DFT results

Task: estimate the GGA-PBEsol result for AuAg2In (I-4m2).
Answer: unit-cell volume (Z = 2) 142.1 Å³

Task: estimate the GGA-PBE result for La6Ni6P17 (I-43m, no. 217).
Answer: unit-cell volume 1057 Å³ and number of atoms in the cell 58

Q: What does GGA-PBEsol give for Sc3Co2Si3 (Cmcm, no. 63)?
A: The unit-cell volume is 486.3 Å³ and the number of atoms in the cell is 32.

Task: estimate the r2SCAN meta-GGA result for SnHfO4 (Cmmm, no. 65).
Answer: unit-cell volume 147.6 Å³ and number of formula units Z 2

Task: estimate the r2SCAN meta-GGA result for U2Ta6N7 (Fm-3m).
Answer: unit-cell volume 726.0 Å³ and number of formula units Z 4

Q: What does r2SCAN meta-GGA give for Sc6TeO12 (R-3)?
A: The unit-cell volume (hexagonal axes) is 837.9 Å³ and the number of formula units Z is 3.

Q: What does r2SCAN+rVV10 give for C14H14Cl2HgN2O (P-1, no. 2)?
A: The unit-cell volume is 731.7 Å³, the number of atoms in the cell is 68 and the volume per atom is 10.76 Å³.

Q: What does r2SCAN meta-GGA give for V2OF3 (Cmcm, no. 63)?
A: The unit-cell volume is 276.7 Å³, the number of atoms in the cell is 24 and the volume per atom is 11.53 Å³.

Task: estimate the r2SCAN meta-GGA result for MnAu6Zn (P4/mmm, no. 123).
Answer: unit-cell volume 134.7 Å³, number of atoms in the cell 8 and volume per atom 16.84 Å³

Task: estimate the HISS result for CrB-type yttrium monosilicide.
Answer: unit-cell volume (8 atoms) 171.5 Å³

Task: estimate the GGA-PBEsol result for Li2AlF5 (P4/mmm, no. 123).
Answer: unit-cell volume (8 atoms) 98.02 Å³ and volume per atom 12.25 Å³

Task: estimate the SevenNet-l3i5 (machine-learned potential) result for W3MoO12 (I4mm, no. 107).
Answer: unit-cell volume 464.0 Å³ and number of formula units Z 2

Q: What does r2SCAN+rVV10 give for Na3CrPu2Te6 (C2/m, no. 12)?
A: The unit-cell volume (Z = 2) is 728.4 Å³.

Q: What does PET-OMat-S (machine-learned potential) give for In2Au2Sn3 (I4/mmm, no. 139)?
A: The unit-cell volume (14 atoms) is 345.5 Å³.

Task: estimate the GGA-PBEsol result for PtPdSi (P63/mmc, no. 194).
Answer: unit-cell volume (6 atoms) 84.36 Å³

Task: estimate the r2SCAN meta-GGA result for aluminum nitride (R-3c, no. 167).
Answer: unit-cell volume (hexagonal axes) 573.8 Å³, number of formula units Z 18 and volume per atom 15.94 Å³

Task: estimate the rev-vdW-DF2 result for arsenic(III) selenide (R-3m, no. 166).
Answer: unit-cell volume (hexagonal axes, 15 atoms) 348.4 Å³

Q: What does GGA-PBEsol give for Sr3Ti2RuO9 (P-3m1)?
A: The unit-cell volume is 177.1 Å³, the number of formula units Z is 1 and the volume per atom is 11.80 Å³.

Task: estimate the r2SCAN meta-GGA result for Ho6Ga2Al (Immm, no. 71).
Answer: unit-cell volume (Z = 4) 942.8 Å³

Task: estimate the GGA-PBE result for perovskite potassium tantalum oxide.
Answer: unit-cell volume 65.37 Å³, number of formula units Z 1 and volume per atom 13.07 Å³

Q: What does r2SCAN meta-GGA give for SnC9Si2 (P-4m2)?
A: The unit-cell volume (Z = 1) is 103.9 Å³.

Task: estimate the GFN1-xTB (tight binding) result for AgCu8 (P-31m, no. 162).
Answer: unit-cell volume (9 atoms) 130.5 Å³

Q: What does r2SCAN+rVV10 give for SrPaCl6 (C2/m)?
A: The unit-cell volume is 503.5 Å³, the number of atoms in the cell is 16 and the volume per atom is 31.47 Å³.

Q: What does r2SCAN meta-GGA give for Li4NiNCl2 (Immm, no. 71)?
A: The unit-cell volume (16 atoms) is 247.4 Å³.